According to EAM (force field), trigonal AlCuAg (P3m1, trigonal) has a bulk elastic modulus of 120 GPa.
According to r²SCAN+rVV10, orthorhombic NbCuK2Se4 (Fddd, orthorhombic) has a bulk elastic modulus of 23 GPa.